Crystal, Space group, System, Functional, Total magnetic moment per atom [μB per atom]
CuMn3Fe8O16, R3m, -, r2SCAN+U, 0.86
Zr5NiRu4, No. 123, -, r²SCAN, 0.00
Pd2SnRuTe6, P21/c, -, r2SCAN+rVV10, 0.00
SrBeNpN3, No. 11, -, r²SCAN, 0.00
CdZn3O4, No. 31, -, r2SCAN+rVV10, 0.00
Ca17Mg11Al, No. 8, -, r²SCAN, 0.01
Y3Fe7Ga2, No. 166, -, r²SCAN, 1.14
Fe2CrTi3(PO4)6, P1, -, r2SCAN+U, 0.11
Sc6Fe2Tl, No. 71, -, r²SCAN, 0.12
Ti2MoFe6, No. 166, -, r²SCAN, 1.43
Cs3Mg2PuBr9, P-3m1, -, r2SCAN+rVV10, 0.40
U3Co2Ge7, No. 65, -, r²SCAN, 0.00
AgBiW2O8, No. 12, -, HSE, 0.00
La2BiO2, No. 14, -, r²SCAN, 0.00
MnRu2Li, No. 166, -, GGA-PBEsol, 0.00
TlAgS, No. 62, -, r²SCAN, 0.00
ScMn2Ga5, No. 139, spins alternating (110) planes, r²SCAN, 0.00
NbRuIn2Sn3, No. 160, -, r²SCAN, 0.00
Rb2CdPb, No. 63, -, HSE06+D3, 0.00
VSnPtS6, Cm, -, vdW-DF-cx, 0.11
Cr2OTeBr2, No. 59, at 1 GPa, r²SCAN, 1.05
AmOI, -, two-dimensional (2D) nanosheet, HSE, 2.00
CuHgZnF6, No. 15, -, r2SCAN+U, 0.11
Sc3GaN, No. 63, -, r²SCAN, 0.00
LaTiSiO5, No. 15, -, r2SCAN+U, 0.00
InPb2Bi2, No. 139, -, r²SCAN, 0.00
V8W5, No. 166, -, r²SCAN, 0.00
Co2Pt, No. 63, -3.6% uniaxial strain along [100], HSE, 1.50
MnNiCu2, No. 139, -, r²SCAN, 1.10
ZrNiRhPt, Pmmm, -, r²SCAN, 0.15
Ta2C, P-31m, -, r²SCAN, 0.00
Pb2NpTeO8, P21/c, -, r²SCAN, 0.08